First-principles data

## zinc-blende silver(I) bromide
DFT (PBE) results
volume of the unit cell (8 atoms): 251.9 Å³